Cs3S3Si [C2/m] by r²SCAN+rVV10 -> nearest neighbours (Si–S) 2.15 Å, nearest neighbours (Cs–S) 3.41 Å
CaO2Sr [R-3m] by r2SCAN meta-GGA -> nearest neighbours (Ca–O) 2.44 Å, nearest neighbours (Sr–O) 2.54 Å
Cd2O4Pd [Pbam] by r2SCAN meta-GGA -> nearest neighbours (Pd–O) 2.00 Å, nearest neighbours (Cd–O) 2.30 Å
H3LiO6Se2 [Pc] by r2SCAN meta-GGA -> nearest neighbours (H–O) 0.99 Å, nearest neighbours (Se–O) 1.65 Å, nearest neighbours (Li–O) 2.08 Å